First-principles data

According to DFT-r2SCAN, MgAl2TiO6 (R3) has an upper limit of the energy barrier to polarisation reversal of 148 meV per atom, an upper bound on the polar well depth of 66.5 meV per atom, an ideal polarisation reversal field (upper limit) of 41.2 MV/cm and an E_nonpolar − E_polar of 148 meV per atom. At the DFT-r2SCAN level, RbSbB2O6 (Cc) shows an upper limit of the energy barrier to polarisation reversal of 545 meV per atom, an ideal polarisation reversal field (upper limit) of 277 MV/cm and an E_nonpolar − E_polar of 464 meV per atom.